Calculated properties

| formula | symmetry | method | result |
|---|---|---|---|
| cubic Rb2BiCuBr6 | Fm-3m | r2SCAN+rVV10 | conventional cell volume (Z = 4) 1289 Å³; volume per atom 32.22 Å³ |
| NaClF | I4/mmm | r2SCAN | conventional cell volume 203.4 Å³; number of atoms in the cell 12; volume per atom 16.95 Å³ |
| rhombohedral CGeSi3 | R3m | PBEsol | conventional cell volume (hexagonal axes, Z = 6) 487.5 Å³; volume per atom 16.25 Å³ |
| Ba2SeTe | R-3m | MS0 | conventional cell volume (hexagonal axes) 484.8 Å³; number of formula units Z 3 |
| AlB2P3 | P3m1 | r2SCAN | conventional cell volume (Z = 1) 86.42 Å³; volume per atom 14.40 Å³ |
| half-Heusler HfIrBi | F-43m | r2SCAN+rVV10 | conventional cell volume (12 atoms) 261.5 Å³; volume per atom 21.79 Å³ |
| hexagonal Y5Sn3 | P63/mcm | r2SCAN0 | conventional cell volume (16 atoms) 455.5 Å³ |
| tetragonal MoCr4 | I4/m | r2SCAN | conventional cell volume (Z = 2) 134.7 Å³; volume per atom 13.47 Å³ |
| trigonal TiAs2O6Cl2 | P-3 | SCAN+rVV10 | conventional cell volume (Z = 1) 212.8 Å³ |
| cubic Mo6IrGe | Pm-3 | r2SCAN | conventional cell volume (8 atoms) 121.6 Å³ |
| orthorhombic ZrNi7Si8 | Cmmm | PET-OMat-S (machine-learned potential) | conventional cell volume 389.6 Å³; number of atoms in the cell 32; volume per atom 12.17 Å³ |
| monoclinic Pb2HgO2Cl2 | C2/m | HSE06 | conventional cell volume (Z = 2) 320.0 Å³ |
| monoclinic YMnFeO4 | P2/m | r2SCAN | conventional cell volume 177.2 Å³; number of formula units Z 2; volume per atom 12.66 Å³ |
| orthorhombic InGa2As2Sb | Imm2 | r2SCAN | conventional cell volume (Z = 2) 318.4 Å³; volume per atom 26.53 Å³ |
| orthorhombic MgPb | Pmma | PBEsol | conventional cell volume 101.0 Å³; number of atoms in the cell 4 |
| orthorhombic LiBiSiO4 | Pnma | r2SCAN | conventional cell volume (Z = 4) 348.9 Å³ |